Computed values

At the r²SCAN level, AgIn2Ga9 (P4/mmm, tetragonal) shows a real part of the relative permittivity at 633 nm of -44 and an optical dielectric constant (imaginary part, 633 nm) of 23. According to r2SCAN+rVV10, Ca5Sb3 (P63/mcm, hexagonal) has a real part of the relative permittivity at 633 nm of 14 and an optical dielectric constant (imaginary part, 633 nm) of 5.7. At the r²SCAN level, YFe3Si2 (P63/mmc, hexagonal) shows a real part of the relative permittivity at 633 nm of -2.1 and an optical dielectric constant (imaginary part, 633 nm) of 18. At the r²SCAN level, Ir2ZrSn (P63/mmc, hexagonal) shows a real part of the relative permittivity at 633 nm of 11 and an optical dielectric constant (imaginary part, 633 nm) of 18. According to r²SCAN, Ca2Mg3Ga4 (Cmce, orthorhombic) has a real part of the relative permittivity at 633 nm of -13 and an optical dielectric constant (imaginary part, 633 nm) of 23. According to r²SCAN, AgZn2Al (Pmm2, orthorhombic) has a real part of the relative permittivity at 633 nm of -27 and an optical dielectric constant (imaginary part, 633 nm) of 34. According to r²SCAN, Ti2MnFePt2Ga2 (P-4m2) has a real part of the relative permittivity at 633 nm of 8.3 and an optical dielectric constant (imaginary part, 633 nm) of 21. According to r²SCAN, Sr3Ni4As4 (Immm, orthorhombic) has a real part of the relative permittivity at 633 nm of 0.11 and an optical dielectric constant (imaginary part, 633 nm) of 9.2. According to r²SCAN, Pd6ZnBi (P4/mmm, tetragonal) has a real part of the relative permittivity at 633 nm of -7.5 and an optical dielectric constant (imaginary part, 633 nm) of 35. At the r²SCAN level, Y5Tl3 (P63/mcm, hexagonal) shows an optical dielectric constant (imaginary part, 633 nm) of 19. According to r²SCAN, Cr2IrAl2B2 (Cmmm, orthorhombic) has a real part of the relative permittivity at 633 nm of 6.8 and an optical dielectric constant (imaginary part, 633 nm) of 19. At the r²SCAN level, Y2PtAu (P21/m, monoclinic) shows a real part of the relative permittivity at 633 nm of -6.1 and an optical dielectric constant (imaginary part, 633 nm) of 10.